First-principles data

triclinic Li2W2O7 [P-1] was studied in DFT-r2SCAN, where its volume of the conventional unit cell (22 atoms) equals 272.4 Å³.

Within DFT-PBEsol, B1 CoC is found to have a volume of the conventional unit cell (8 atoms) of 62.08 Å³.

cubic PtSn3S8 [P4332] was studied in HSE06+D3, where its volume of the conventional unit cell equals 1029 Å³ and its number of formula units Z equals 4.

Within DFT-PBE, WMoRhAl5 [P4/mmm] is found to have a volume of the conventional unit cell of 120.8 Å³, a number of formula units Z of 1 and a volume per atom of 15.10 Å³.